* fergusonite YNbO4: HSE06 (on a learned potential's structures, which DFT didn't relax again where its forces were small, with any size correction from that potential's own relaxations, and in HSE06's lattice) (remark: here with no correction for the supercell's size) HSE06 migration energy for three-dimensional vacancy-mediated O diffusion 0.85 eV